Calculated properties

According to r²SCAN, ZrHf2Sc2Si3 in Cmcm has an average energy of a set of vacancies of 2.55 eV. At the r²SCAN level, Cu2MgY2 in P4/mbm shows an average energy of a set of vacancies of 1.37 eV. At the r²SCAN level, PdAu7 in Fm-3m shows an average energy of a set of vacancies of 0.54 eV. According to r²SCAN, GaVCo2 in Fm-3m has an average energy of a set of vacancies of 1.93 eV. According to r²SCAN, Hf3Ge in I-4 has an average energy of a set of vacancies of 2.75 eV. According to r²SCAN, Ga3CuHf2 in R-3m has an average energy of a set of vacancies of 1.56 eV.